Simulation summary

Within DFT-HSE06, the (10-10) surface of BaSrZn2O2Se2 [P3m1] (ending in half a plane of Zn2O2 over BaSe, from the bulk band edges) is found to have a surface ionization potential of 5.25 eV.

α-PbO2-type germanium oxide (021) [Pbcn] was studied in DFT-r2SCAN, where its surface ionization potential equals 8.43 eV.